First-principles data

1. L12 NbRh3: r2SCAN+rVV10 conventional cell volume 57.28 Å³, number of formula units Z 1